1. SiO2-doped In2O3 glass (18.2 mol% SiO2): r2SCAN+rVV10 (remark: a learned potential made the glass; this method failed its lab check; its conductivities tend to be low) Allen-Feldman thermal conductivity (100 K) 0.432 W/(m K), Allen-Feldman thermal conductivity (150 K) 0.559 W/(m K), Allen-Feldman thermal conductivity (200 K) 0.645 W/(m K), Allen-Feldman thermal conductivity (250 K) 0.703 W/(m K), Allen-Feldman thermal conductivity (400 K) 0.790 W/(m K), Allen-Feldman thermal conductivity (500 K) 0.815 W/(m K)
2. amorphous C88H12 at 3.036 g/cm³: r2SCAN+rVV10 (remark: a learned potential made the glass; the glass is under strong stress; this method failed its lab check; its conductivities tend to be low) Allen-Feldman thermal conductivity (600 K) 3.74 W/(m K)
3. Te42As32Se26 glass: r2SCAN+rVV10 (remark: a learned potential made the glass; this method failed its lab check; its conductivities tend to be low) Allen-Feldman thermal conductivity (600 K) 0.132 W/(m K)
4. Ti0.62Zr0.38O2 glass: r2SCAN+rVV10 (remark: a learned potential made the glass; this method failed its lab check; its conductivities tend to be low) Allen-Feldman thermal conductivity (100 K) 0.506 W/(m K), Allen-Feldman thermal conductivity (150 K) 0.746 W/(m K), Allen-Feldman thermal conductivity (200 K) 0.921 W/(m K), Allen-Feldman thermal conductivity (250 K) 1.05 W/(m K), Allen-Feldman thermal conductivity (400 K) 1.25 W/(m K), Allen-Feldman thermal conductivity (500 K) 1.31 W/(m K)
5. B2O3-P2O5-CaO glass (29.1 mol% CaO and 18.8 mol% P2O5, balance B2O3): r2SCAN+rVV10 (remark: a learned potential made the glass; this method failed its lab check; its conductivities tend to be low) Allen-Feldman thermal conductivity (100 K) 0.356 W/(m K), Allen-Feldman thermal conductivity (150 K) 0.468 W/(m K), Allen-Feldman thermal conductivity (200 K) 0.552 W/(m K), Allen-Feldman thermal conductivity (250 K) 0.617 W/(m K), Allen-Feldman thermal conductivity (400 K) 0.752 W/(m K), Allen-Feldman thermal conductivity (500 K) 0.809 W/(m K)
6. La2O3-Al2O3-ZrO2 glass (29.6 mol% Al2O3 and 26.1 mol% ZrO2, balance La2O3): r2SCAN+rVV10 (remark: a learned potential made the glass; this method failed its lab check; its conductivities tend to be low) Allen-Feldman thermal conductivity (600 K) 0.908 W/(m K)
7. amorphous Ta64Y31Ti5 oxide: r2SCAN+rVV10 (remark: a learned potential made the glass; this method failed its lab check; its conductivities tend to be low) Allen-Feldman thermal conductivity (100 K) 0.376 W/(m K), Allen-Feldman thermal conductivity (150 K) 0.507 W/(m K), Allen-Feldman thermal conductivity (200 K) 0.601 W/(m K), Allen-Feldman thermal conductivity (250 K) 0.669 W/(m K), Allen-Feldman thermal conductivity (400 K) 0.784 W/(m K), Allen-Feldman thermal conductivity (500 K) 0.822 W/(m K)
8. Se70Sb16As14 glass: r2SCAN+rVV10 (remark: a learned potential made the glass; this method failed its lab check; its conductivities tend to be low) Allen-Feldman thermal conductivity (100 K) 0.134 W/(m K), Allen-Feldman thermal conductivity (150 K) 0.140 W/(m K), Allen-Feldman thermal conductivity (200 K) 0.143 W/(m K), Allen-Feldman thermal conductivity (250 K) 0.144 W/(m K), Allen-Feldman thermal conductivity (400 K) 0.146 W/(m K), Allen-Feldman thermal conductivity (500 K) 0.146 W/(m K)
9. amorphous Zr90Ba10 oxynitride with 40% N: r2SCAN+rVV10 (remark: a learned potential made the glass; this method failed its lab check; its conductivities tend to be low) Allen-Feldman thermal conductivity (100 K) 0.450 W/(m K), Allen-Feldman thermal conductivity (150 K) 0.626 W/(m K), Allen-Feldman thermal conductivity (200 K) 0.750 W/(m K), Allen-Feldman thermal conductivity (250 K) 0.836 W/(m K), Allen-Feldman thermal conductivity (400 K) 0.969 W/(m K), Allen-Feldman thermal conductivity (500 K) 1.01 W/(m K)
10. amorphous Si95Zr5 oxide: r2SCAN+rVV10 (remark: a learned potential made the glass; this method failed its lab check; its conductivities tend to be low) Allen-Feldman thermal conductivity (600 K) 1.07 W/(m K)
11. Si0.86Y0.14OxNy glass (N/(N+O) = 0.72): r2SCAN+rVV10 (remark: a learned potential made the glass; this method failed its lab check; its conductivities tend to be low) Allen-Feldman thermal conductivity (100 K) 0.415 W/(m K), Allen-Feldman thermal conductivity (150 K) 0.655 W/(m K), Allen-Feldman thermal conductivity (200 K) 0.841 W/(m K), Allen-Feldman thermal conductivity (250 K) 0.981 W/(m K), Allen-Feldman thermal conductivity (400 K) 1.23 W/(m K), Allen-Feldman thermal conductivity (500 K) 1.32 W/(m K)
12. SiO2-La2O3-BaO glass (26.3 mol% BaO and 14.3 mol% La2O3, balance SiO2): r2SCAN+rVV10 (remark: a learned potential made the glass; this method failed its lab check; its conductivities tend to be low) Allen-Feldman thermal conductivity (600 K) 0.598 W/(m K)